crystal; space group; system; method; remark; result
Mo2Mn3Si; R-3m; -; DFT (r2SCAN); -; "energy above the convex hull 60 meV per atom; cohesive energy 4.42 eV atom⁻¹; N(EF) 0.58 per eV per atom; unrenormalized Sommerfeld coefficient γ0 8.22 mJ/(mol K²); crystallographic density Dx 8.09 g/cm3"
Hf2PdCu3; P4mm; -; DFT (r2SCAN); -; "energy above the convex hull 26 meV per atom; cohesive energy 5.09 eV atom⁻¹; N(EF) 0.33 per eV per atom; unrenormalized Sommerfeld coefficient γ0 4.68 mJ/(mol K²); crystallographic density Dx 11.74 g/cm3; energy of formation including the spin-orbit interaction -0.337 eV atom⁻¹"
SrPdF5; #15; -; DFT (r2SCAN); -; "constant-volume heat capacity (Cv, 50 K) 41.3 J/(mol K); constant-volume heat capacity (Cv, 100 K) 86.1 J/(mol K); constant-volume heat capacity (Cv, 200 K) 132.3 J/(mol K); constant-volume heat capacity (Cv, 298 K) 151.2 J/(mol K); constant-volume heat capacity (Cv, 600 K) 168.0 J/(mol K); constant-volume heat capacity (Cv, 1000 K) 172.2 J/(mol K)"
Sc2Zn16In; #160; -; DFT (r2SCAN); -; "energy above the convex hull 14 meV per atom; cohesive energy 1.99 eV atom⁻¹; N(EF) 0.20 per eV per atom; unrenormalized Sommerfeld coefficient γ0 8.9 mJ/(mol K²); crystallographic density Dx 7.12 g/cm3"
LiCr2TiSe6; P-3m1; -; r2SCAN+rVV10; -; "energy above the convex hull 22 meV per atom; cohesive energy 4.05 eV atom⁻¹; N(EF) 0.30 per eV per atom; unrenormalized Sommerfeld coefficient γ0 7.0 mJ/(mol K²); crystallographic density Dx 5.26 g/cm3"
MoNi3Co2; #187; -; PBEsol+DMFT; -; electronic specific heat coefficient 84.84 mJ/(mol K²)
Fe2AlB2 MAB phase; -; -; PBEsol+DMFT; -; electronic specific heat coefficient 26.540 mJ/(mol K²)
amorphous Ti-Ge-O (cation ratio Ti:Ge = 90:10); -; -; r2SCAN+rVV10; a learned potential made the glass; "phonon entropy at 300 K 2.04 k_B per atom; phonon zero-point energy 75.4 meV per atom"
CuNiIn3; #156; constrained to the PdNiIn3 lattice; PBEsol+DMFT; -; electronic specific heat coefficient 3.615 mJ/(mol K²)
Ca2Al3O5(OH)3; #64; -; DFT (r2SCAN); -; "phonon entropy Sph(50 K) 10 J/(mol K); phonon entropy Sph(100 K) 48 J/(mol K); phonon entropy Sph(200 K) 142 J/(mol K); phonon entropy Sph(298 K) 232 J/(mol K); phonon entropy Sph(600 K) 438 J/(mol K); phonon entropy Sph(1000 K) 616 J/(mol K)"
Sc6Pd5Sn; #65; -; DFT (r2SCAN); -; "energy above the convex hull 35 meV per atom; cohesive energy 4.84 eV atom⁻¹; N(EF) 0.63 per eV per atom; unrenormalized Sommerfeld coefficient γ0 17.9 mJ/(mol K²); crystallographic density Dx 6.83 g/cm3; energy of formation including the spin-orbit interaction -0.849 eV atom⁻¹"
CaZnAlSbO6; #86; -; r2SCAN, harmonic, at constant volume; -; CV(298 K) from r2SCAN harmonic phonons 185 J/(mol K)
Ba3Cu2Ga9; Immm; -; DFT (r2SCAN); -; "energy above the convex hull 106 meV per atom; cohesive energy 3.17 eV atom⁻¹; N(EF) 0.34 per eV per atom; unrenormalized Sommerfeld coefficient γ0 11.2 mJ/(mol K²); crystallographic density Dx 6.21 g/cm3"
Sr3Ac2N4; #12; -; DFT (r2SCAN); -; "energy above the convex hull 49 meV per atom; cohesive energy 4.41 eV atom⁻¹; N(EF) 0.18 per eV per atom; unrenormalized Sommerfeld coefficient γ0 3.87 mJ/(mol K²); crystallographic density Dx 6.39 g/cm3; energy of formation including the spin-orbit interaction -0.914 eV atom⁻¹"
Ag2AuIn; #123; -; PET-OMAD-S (machine-learned potential); -; "lowest zone-center optical phonon frequency (negative if imaginary) 69.50 cm-1; average linear CTE at 300 K 18.31 ppm/K; average Grüneisen parameter at 300 K 2.408; Cp at 300 K 101.84 J/(mol K); absolute entropy at 298.15 K 190.88 J/(mol K)"
Fe2Mn; #12; +3% [010] uniaxial strain; PBEsol+DMFT; -; electronic specific heat coefficient 27.048 mJ/(mol K²)
BaNdV2O5; P4/mmm; -; PBEsol+DMFT; -; electronic specific heat coefficient 50.940 mJ/(mol K²)
BaPd2P4; #139; element: Ba; a learned potential, harmonic, on a structure that the potential relaxed and DFT didn't; -; "upper-to-lower edge frequency ratio of the lowest phonon band gap (machine-learning potential, 1 if no gap) 1.05; EZP (ML potential) 40.7 meV per atom; S_vib (298 K, MLIP) 215.6 J/(mol K); Ba phonon band center (MLIP) 81 cm-1; √⟨u²⟩ per Cartesian direction for Ba at T = 298 K (machine-learned force field) 0.110 angstrom"
La3Pd2PtSn3; #189; -; DFT (r2SCAN); -; "energy above the convex hull 14 meV per atom; cohesive energy 4.97 eV atom⁻¹; N(EF) 0.23 per eV per atom; unrenormalized Sommerfeld coefficient γ0 4.95 mJ/(mol K²); crystallographic density Dx 9.08 g/cm3; energy of formation including the spin-orbit interaction -1.027 eV atom⁻¹"
Ba4NpTa3O12; #229; -; r2SCAN+U; -; "energy above the convex hull 79 meV per atom; N(EF) 0.33 per eV per atom; unrenormalized Sommerfeld coefficient γ0 15.6 mJ/(mol K²); crystallographic density Dx 8.62 g/cm3; Fermi-level DOS including spin-orbit effects 0.30 per eV per atom"
ordered MgSe0.5S0.5; #33; -; r2SCAN, harmonic; -; "upper edge divided by lower edge of the lowest-frequency gap in the r2SCAN phonon spectrum (set to 1 without a gap) 1.15; E_ZPE (r2SCAN) 40.7 meV per atom; vibrational contribution to the entropy at 298 K using the r²SCAN functional 57.4 J/(mol K)"
Zr4FeZn; #124; -; DFT (r2SCAN); -; "energy above the convex hull 57 meV per atom; cohesive energy 4.92 eV atom⁻¹; N(EF) 1.04 per eV per atom; unrenormalized Sommerfeld coefficient γ0 14.64 mJ/(mol K²); crystallographic density Dx 6.86 g/cm3"
RhF4; P21/c; -; r2SCAN+rVV10; -; "constant-volume heat capacity (Cv, 50 K) 18.5 J/(mol K); constant-volume heat capacity (Cv, 100 K) 46.5 J/(mol K); constant-volume heat capacity (Cv, 200 K) 81.0 J/(mol K); constant-volume heat capacity (Cv, 298 K) 99.0 J/(mol K); constant-volume heat capacity (Cv, 600 K) 117.0 J/(mol K); constant-volume heat capacity (Cv, 1000 K) 121.5 J/(mol K)"
Ti2Ru3Ni2Al3; #99; -; PBEsol+DMFT; -; electronic specific heat coefficient 8.22 mJ/(mol K²)
CoNi3Al4; #123; -; DFT (r2SCAN); -; "energy above the convex hull 6 meV per atom; cohesive energy 4.77 eV atom⁻¹; N(EF) 0.39 per eV per atom; unrenormalized Sommerfeld coefficient γ0 7.28 mJ/(mol K²); crystallographic density Dx 6.10 g/cm3"
pyrite-type SiN2; -; -; DFT (PBEsol); -; "lowest zone-center optical phonon frequency (negative if imaginary) 402.2 cm-1; average linear CTE at 300 K 3.127 ppm/K; average Grüneisen parameter at 300 K 1.167; Cp at 300 K 36.18 J/(mol K); absolute entropy at 298.15 K 18.165 J/(mol K)"
Ta5V2; #166; -; PBEsol+DMFT; -; electronic specific heat coefficient 27.720 mJ/(mol K²)
Pt-substituted CuAl (3 of 10 Cu sites); -; -; DFT (r2SCAN); -; "volume change on formation from the elements 0.543 %; heat of formation -0.520 eV/atom; energy above competing phases 0.042 eV/atom"
MgSnSe2; #166; -; PET-OMAD-S (machine-learned potential); -; "lowest zone-center optical phonon frequency (negative if imaginary) 73.10 cm-1; average linear CTE at 300 K 22.33 ppm/K; in-plane (⊥ c) coefficient of linear thermal expansion at 300 K 0.463 ppm/K; linear thermal expansion coefficient parallel to the c axis at 300 K 66.07 ppm/K; average Grüneisen parameter at 300 K 2.233; Cp at 300 K 100.80 J/(mol K)"
ordered Ni2Ge0.5Si0.5; #123; -; PBEsol+DMFT; -; electronic specific heat coefficient 3.315 mJ/(mol K²)
MoNi3Pt4; #139; -; DFT (r2SCAN); -; "energy above the convex hull 55 meV per atom; cohesive energy 5.45 eV atom⁻¹; N(EF) 1.15 per eV per atom; unrenormalized Sommerfeld coefficient γ0 21.60 mJ/(mol K²); crystallographic density Dx 16.05 g/cm3; energy of formation including the spin-orbit interaction -0.159 eV atom⁻¹"
B2 RuAl; -; -; PBEsol+DMFT; -; electronic specific heat coefficient 4.658 mJ/(mol K²)